Calculated properties

Calculations on tetragonal SrAu2S2 (I41/amd) with r²SCAN with spin-orbit coupling yield a spin splitting at the top of the valence band with the r2SCAN meta-GGA of 0.000 meV, a r2SCAN Rashba coefficient α_R at the valence band maximum of 0.00 eV Å, a CB-edge spin splitting Δ_c from r2SCAN of 0.000 meV, a r²SCAN conduction-band-edge Rashba constant of 0.00 eV Å and a ΔE_valley (VBM, r2SCAN) of 0.000 meV.